Calculations on V3PtRh4 [Amm2] with DFT (PBEsol) yield a unit cell volume of 214.1 Å³, a number of formula units Z of 2 and a volume per atom of 13.38 Å³.